DFT results

Nb$_2$SnC MAX phase (#194)
functional: r2SCAN, quasi-harmonic to first order
mean linear thermal expansion at 300 K by r2SCAN: 7.6 10⁻⁶/K
mean linear thermal expansion from 300 to 1000 K by r2SCAN: 8.27 10⁻⁶/K
mean Grüneisen parameter at 300 K by r2SCAN: 1.69
thermal pressure coefficient at 300 K by r2SCAN: 3.79 MPa/K
experiment: linear thermal expansion coefficient = 9.3 10⁻⁶/K (average over a and c axes, high-temperature diffraction)

ErTmO$_2$Se (#11)
functional: DFT (r2SCAN)
hole mass (along b): 0.31 m_e
hole mass (at 6° from the normal to the ab plane): 3.3 m_e
hole mass (at 6° from a): 7.0 m_e

WIr$_2$Co (#40)
functional: DFT (LDA)
formation energy: -0.29 eV/atom

(10$\bar{1}$0) YPd$_2$Sb surface (#194), 11.7-Å-thick slab
functional: vdW-DF2
remark: doubtful: it includes the strain energy of another functional's geometry
surface energy: 0.96 J/m2